{"compound": "In3GaTe4", "space_group": "I-42m", "method": "r2SCAN+rVV10", "magnetization M [μ_B/atom]": 0.00}